Within r²SCAN, rhombohedral W2ZnLa2Ba2O12 (R-3, no. 148) is found to have an elastic constant (C11) of 213 GPa, an elastic constant (C12) of 94.2 GPa, an elastic constant (C13) of 66.2 GPa, an elastic constant (C33) of 162 GPa, an elastic constant (C44) of 47.7 GPa and an elastic constant (C14) of 13.9 GPa.

monoclinic AgNH3Br (P2_1/m, no. 11) was studied in r2SCAN+rVV10, where its bulk modulus equals 20 GPa.